{"formula": "chalcopyrite BeSiAs2 (110)", "sg": "#122", "xc": "r²SCAN+rVV10", "surface ionization energy [eV]": 5.5}
{"formula": "Cu2SiTe3", "sg": "Cc", "case": "(021) surface, ending in Cu over Te, Cu, Te and Cu, from the bulk band edges", "xc": "r²SCAN+rVV10", "surface ionization energy [eV]": 4.9}
{"formula": "rhombohedral In2Al2BAs5 (11-20)", "sg": "#160", "case": "film 8.0 angstroms in thickness", "xc": "GGA-PBEsol", "surface ionization energy [eV]": 5.0}
{"formula": "orthorhombic C2H7N4NaO2 (010)", "sg": "#62", "case": "terminated by 2 H, with O and H beneath, from the bulk band edges", "xc": "r²SCAN+rVV10", "surface ionization energy [eV]": 5.9}
{"formula": "tetragonal RbAuO (101)", "sg": "#139", "case": "terminated by a half-occupied layer of Rb, with O beneath, from the bulk band edges", "xc": "HSE06", "surface ionization energy [eV]": 3.5}
{"formula": "monoclinic Ba8Ni6N7 (010)", "sg": "#15", "case": "terminated by 2 Ba, with 2 N beneath, from the bulk band edges", "xc": "r²SCAN", "surface ionization energy [eV]": 2.5}
{"formula": "ZnMnO3", "sg": "R-3", "case": "(10-17) surface, ending in O over ZnO and Mn, from the bulk band edges", "xc": "r²SCAN+U", "surface ionization energy [eV]": 7.2}
{"formula": "half-Heusler HfPdSn (100)", "case": "HfSn-terminated, with Pd beneath, from the bulk band edges", "xc": "HSE06", "surface ionization energy [eV]": 4.4}
{"formula": "orthorhombic Ta2O5 (100)", "sg": "#55", "case": "O-terminated, with Ta beneath, from the bulk band edges", "xc": "r²SCAN", "surface ionization energy [eV]": 7.3}
{"formula": "ZrVO4", "sg": "C2/m", "case": "(001) surface, ending in O over O and ZrV, from the bulk band edges", "xc": "r²SCAN+U", "surface ionization energy [eV]": 6.4}
{"formula": "orthorhombic GdSI", "sg": "#59", "case": "two-dimensional (2D) nanosheet, 1L", "xc": "r²SCAN+D3(BJ)", "surface ionization energy [eV]": 6.9}
{"formula": "BaAgScSe2S", "sg": "Cmcm", "case": "(001) surface, ending in half a plane of BaAgS over Se, from the bulk band edges", "xc": "r²SCAN", "surface ionization energy [eV]": 4.1}